Simulation summary

| Formula | Symmetry | Case | Functional | γ [mJ/(mol K²)] | experiment |
|---|---|---|---|---|---|
| trigonal Pd2NiTe6 | P-31m, No. 162 | (10-10) facet, slab thickness = 6.0 Å | PBEsol+DMFT | 11.178 | - |
| cubic NbCoNiAl | F-43m, No. 216 | at p = 1.5 GPa | PBEsol+DMFT | 17.956 | - |
| orthorhombic CaPdSn2 | Cmcm, No. 63 | - | PBEsol+DMFT | 2.856 | - |
| tetragonal MoRhCo6 | P4/mmm, No. 123 | - | PBEsol+DMFT | 67.728 | - |
| tetragonal CaRhCoP2 | I-4m2, No. 119 | - | PBEsol+DMFT | 9.625 | - |
| tetragonal CaLaFe4Ge4 | P4/mmm, No. 123 | - | PBEsol+DMFT | 50.35 | - |
| cubic WCo4Cu | F-43m, No. 216 | - | PBEsol+DMFT | 18.342 | - |
| C40 VSi2 | P6222 | - | PBEsol+DMFT | 6.894 | Sommerfeld coefficient = 6.06 mJ/(mol K²) (low-temperature specific heat) |